Simulation summary

periclase (magnesia), B(Mg)–N(O) by PBE0 (remark: B_Mg–N_O(+4) has rearranged away from the named sites; B_Mg–N_O(+4) may not be converged) -> metastable transition level above valence band (+4/+3) 1.74 eV